[DFT (r2SCAN)] CrSb2Se6 (No. 146) (remark: another spin order may be lower): magnetic moment per formula unit = 2.18 μB
[DFT-PBE] CaLu2CrO6 (No. 148) (remark: another spin order may be lower): magnetic moment per formula unit = 2.0 μB
[r2SCAN+U] GdFe3(BO3)4 (R32): magnetic moment per formula unit = 0.00 μB
[optB86b-vdW] CaCu5-type ThNi5: magnetic moment per formula unit = 0.88 μB
[DFT (r2SCAN)] ZnMn3O7 (No. 148): magnetic moment per formula unit = 9.00 μB
[DFT (r2SCAN)] CaZn2In (No. 194): magnetic moment per formula unit = 0.00 μB
[r2SCAN+U] Ba4FeO5 (P1) (remark: the magnetic order is undecided): magnetic moment per formula unit = 0.00 μB
[DFT-PBE] MnFeCo2 (Imm2): magnetic moment per formula unit = 8.81 μB
[DFT-PBEsol] Cd2Mn3O8 (No. 12) (remark: not the ground state): magnetic moment per formula unit = 9.00 μB
[r2SCAN+U] Rb2NaMnO4 (No. 11) (remark: the magnetic order is undecided): magnetic moment per formula unit = 2.0 μB
[DFT-PBEsol] Mn5Si2 (No. 12) (remark: another spin order may be lower): magnetic moment per formula unit = 1.82 μB
[hybrid DFT (HSE06)] BaMnF4 (Cmc21) (remark: in its own antiferromagnetic order): magnetic moment per formula unit = 0.00 μB